When rhombohedral AlSc3Mg2O8 (R-3m) is calculated with DFT-PBEsol (remark: doubtful), the hole mass (harmonic mean over directions) is 1.137 m_e.
When Al2Se3 (Pna21) (at 6 GPa) is calculated with DFT-PBEsol, the hole mass (harmonic mean over directions) is 0.321 m_e.
We ran MS-PBEl on tetragonal SnCaTe2 (P4/mmm) (remark: doubtful: the gap is so narrow that the bands may be inverted) and found that its hole mass (harmonic mean over directions) is 0.037 m_e.
When LuTaO4 (I41/a) is calculated with DFT-PBEsol, the hole mass (harmonic mean over directions) is 1.885 m_e and the highest zone-centre vibration of the computed cell is 797.4 cm⁻¹.
We ran SOGGA on triclinic C4H8N10O8 (P-1) (P = 3 GPa) and found that its hole mass (harmonic mean over directions) is 3.752 m_e.
When CaAg2SnSe4 (I-4) is calculated with DFT-PBEsol (remark: doubtful), the hole mass (harmonic mean over directions) is 0.319 m_e.
We ran DFT (LDA) on tetragonal Na2GeMoN4 (I-4) and found that its hole mass (harmonic mean over directions) is 1.869 m_e.
We ran HLE17 on CuHS (Aem2) and found that its hole mass (harmonic mean over directions) is 0.812 m_e.